Calculated properties

Calculations on LiInSi2O6 in C222 with r2SCAN yield a unit cell volume of 286.0 Å³ and a number of formula units Z of 2.
With r2SCAN, we obtain for Zr4PdAu in P4/mmm a unit cell volume (Z = 1) of 123.5 Å³ and a volume per atom of 20.58 Å³.
With r2SCAN, we obtain for intermetallic LaTi4Pd2 in P4/nmm a unit cell volume (14 atoms) of 276.6 Å³.
With r2SCAN+D3(BJ), we obtain for the tantalum niobium titanium sulfide Ta2NbTiS8 in Pmm2 a unit cell volume of 235.2 Å³ and a number of atoms in the cell of 12.
Calculations on phosphorus oxynitride (PON) in P212121 with r2SCAN yield a unit cell volume (Z = 4) of 146.3 Å³.
With PET-MAD-S 1.6+D3(BJ) (machine-learned potential), we obtain for BiSrBS4 in C2/m a unit cell volume (Z = 4) of 644.4 Å³.
With LDA, we obtain for Cd5STe4 in R3m a unit cell volume (hexagonal axes) of 935.8 Å³ and a number of atoms in the cell of 30.
With MACE-MPA-0 (machine-learned potential), we obtain for intermetallic CoPtCu6 in P-6m2 a unit cell volume of 99.72 Å³ and a number of formula units Z of 1.